Simulation summary

With r2SCANh, we obtain for AgCuO2 (I41/a) a conventional cell volume of 373.1 Å³ and a number of formula units Z of 8.
With PBEsol, we obtain for tetragonal CsAgS (P4/nmm, no. 129) a unit cell volume of 159.0 Å³ and a number of atoms in the cell of 6.
Calculations on Zr4SiC3 (P63/mmc) with r2SCAN yield a volume of the unit cell (Z = 2) of 235.0 Å³ and a volume per atom of 14.69 Å³.
With r2SCAN+D4, we obtain for trigonal GaTeI (P3̄m1, no. 164) a unit-cell volume (6 atoms) of 211.6 Å³ and a volume per atom of 35.27 Å³.
With PBEsol, we obtain for trigonal NbMoSi₂C₄ (P3m1, no. 156) a volume of the unit cell of 188.8 Å³, a number of formula units Z of 2 and a volume per atom of 11.80 Å³.
With r2SCAN+rVV10, we obtain for orthorhombic Mo₂CoCu (Pmm2, no. 25) a unit cell volume (Z = 1) of 51.85 Å³ and a volume per atom of 12.96 Å³.
Calculations on tetragonal Hf₅IrAu₄ (P4/n, no. 85) with PBE yield a cell volume V of 389.8 Å³ and a number of formula units Z of 2.
With PBEsol, we obtain for cubic tungsten (W) (Im3̄m, no. 229) a volume of the conventional unit cell of 31.42 Å³ and a number of atoms in the cell of 2.
Calculations on Fr6I2Cl3 (C2/m) with r2SCAN+rVV10 yield a volume of the conventional unit cell of 1214 Å³ and a number of atoms in the cell of 22.
Calculations on tetragonal Sn₂Co (I4/mcm, no. 140) with PBE yield a conventional cell volume of 223.0 Å³ and a number of atoms in the cell of 12.
With r2SCAN, we obtain for rhombohedral Ru₃IrAs₁₂ (R3̄, no. 148) a unit cell volume (hexagonal axes) of 924.5 Å³ and a number of formula units Z of 3.
Calculations on cubic Cu₈TiTe₄I₄ (F4̄3m, no. 216) with PBEsol yield a unit cell volume of 1676 Å³ and a number of atoms in the cell of 68.
Calculations on tetragonal SnSiGe₂ (P4̄m2, no. 115) with PET-MAD-S 1.6 (machine-learned potential) yield a unit cell volume of 99.48 Å³ and a number of formula units Z of 1.
Calculations on tetragonal CSi₃ (P4̄m2, no. 115) with r2SCAN yield a cell volume of 58.79 Å³ and a number of formula units Z of 1.
With r2SCAN, we obtain for orthorhombic Cu₅AgAu₆ (Immm, no. 71) a conventional cell volume (Z = 2) of 360.5 Å³ and a volume per atom of 15.02 Å³.
Calculations on tetragonal Cs₂NiF₅ (P4/mmm, no. 123) with PBEsol yield a conventional cell volume of 163.0 Å³ and a number of atoms in the cell of 8.
With r2SCAN, we obtain for chalcopyrite CuInS2 (I-42d) a unit cell volume (16 atoms) of 339.2 Å³ and a volume per atom of 21.20 Å³.
Calculations on rhombohedral Na₅AgAl₂F₁₂ (R3, no. 146) with r2SCAN yield a volume of the unit cell (hexagonal axes) of 718.8 Å³ and a number of atoms in the cell of 60.
Calculations on tetragonal K₂RuClBr₅ (I4mm, no. 107) with vdW-DF2 yield a conventional cell volume of 551.6 Å³, a number of formula units Z of 2 and a volume per atom of 30.64 Å³.
Calculations on rocksalt lithium hydride with B3LYP yield a cell volume (Z = 4) of 64.16 Å³.
Calculations on Zr2SSe3 (P3m1) with GFN1-xTB (tight binding) (remark: doubtful: it relaxed to a cell whose proportions differ from the given one's by over 8%) yield a unit cell volume of 138.8 Å³ and a number of atoms in the cell of 6.
With MS2, we obtain for monoclinic SnGeS₃ (P2₁/c, no. 14) a volume of the conventional unit cell (Z = 4) of 517.0 Å³ and a volume per atom of 25.85 Å³.
Calculations on cubic copper (Cu) (P4₁32, no. 213) with PBE yield a conventional cell volume of 246.3 Å³ and a number of atoms in the cell of 20.
Calculations on BiGa2N3 (Imm2) with PBE+D3 yield a unit cell volume (Z = 2) of 172.3 Å³.
Calculations on Ti2TaSi2 (P4/mbm) with PBEsol yield a unit cell volume of 149.4 Å³ and a number of formula units Z of 2.
Calculations on NaCl-type mercury sulfide with PBEsol yield a cell volume V (Z = 4) of 163.4 Å³ and a volume per atom of 20.42 Å³.
With r2SCAN, we obtain for rhombohedral Sn₅(PO₄)₆ (R3, no. 146) a volume of the unit cell (hexagonal axes) of 1410 Å³ and a number of atoms in the cell of 105.
Calculations on tetragonal VCrW (I4mm, no. 107) with SCAN+rVV10 yield a unit cell volume of 79.37 Å³, a number of atoms in the cell of 6 and a volume per atom of 13.23 Å³.
With OFR2, we obtain for monoclinic Ag₂Ga₂STe₃ (C2, no. 5) a volume of the conventional unit cell of 438.1 Å³ and a number of atoms in the cell of 16.
With SevenNet-l3i5 (machine-learned potential), we obtain for tetragonal CaOsPtSi₂ (I4̄m2, no. 119) a unit cell volume of 173.4 Å³ and a number of atoms in the cell of 10.
With r2SCAN+rVV10, we obtain for La2BiO2 (Cmcm) a conventional cell volume (40 atoms) of 933.2 Å³.
Calculations on CaAl2Si2 (P-3m1) with PET-OMat-S (machine-learned potential) yield a volume of the unit cell of 106.2 Å³ and a number of atoms in the cell of 5.